At the r2SCANh level, Ba2H3Cl [P-3m1] shows a net magnetic moment of 0.00 μB/formula unit.